Formula; Symmetry; Functional; Inverse screening length [Å⁻¹]
LiAg2IBr2; I-4m2; a fit to the RPA's screening (on r²SCAN's bands); 1.18
cesium metaarsenite; Cc; a fit to the RPA's screening (on r²SCAN's bands); 1.26
LuBi2O4I; P4/mmm; a fit to the RPA's screening (on r²SCAN's bands); 1.32
cesium lead bromide; C2/m; a fit to the RPA's screening (on r²SCAN's bands); 1.12
Na2GeSe3; Cmc21; a fit to the RPA's screening (on r²SCAN's bands); 1.09
BaAg2Te2; Pnma; a fit to the RPA's screening (on r²SCAN's bands); 1.21
Cs2CaGeCl6; Fm-3m; a fit to the RPA's screening (on r²SCAN's bands); 1.23
Cs2(NO2)Cl; Pmm2; a fit to the RPA's screening (on r²SCAN's bands); 1.30
Sr3SnS4; R3m; a fit to the RPA's screening (on r²SCAN's bands); 1.20
cadmium silicon phosphide chalcopyrite; -; a fit to the RPA's screening (on r²SCAN's bands); 1.24
Ba3BiO3Br3; R3m; a fit to the RPA's screening (on r²SCAN's bands); 1.24
pseudocubic cadmium indium selenide; -; a fit to the RPA's screening (on r²SCAN's bands); 1.19